Task: estimate the DFT (r2SCAN) result for BaBO3 (space group P1).
Answer: wavenumber of the lowest-lying optical phonon at the Brillouin zone centre (negative if imaginary) 50.94 cm⁻¹, one-third of the trace of the high-frequency dielectric tensor 2.791 and orientationally averaged refractive index in the long-wavelength limit 1.671

Task: estimate the hybrid DFT (HSE06) result for Mg2C3 (space group C2/m) (uniaxial [001] strain of +3.6%).
Answer: wavenumber of the lowest-lying optical phonon at the Brillouin zone centre (negative if imaginary) 233.3 cm⁻¹

Q: What does DFT (r2SCAN) give for α-SrSiO3 (biaxial ε_∥ = +1.6%, (100) plane)?
A: The wavenumber of the lowest-lying optical phonon at the Brillouin zone centre (negative if imaginary) is 84.89 cm⁻¹.

Q: What does DFT (r2SCAN) give for SrCaZnAs2 (space group Cmc21) (+1.6% biaxial strain in the (100) plane)?
A: The wavenumber of the lowest-lying optical phonon at the Brillouin zone centre (negative if imaginary) is 78.03 cm⁻¹.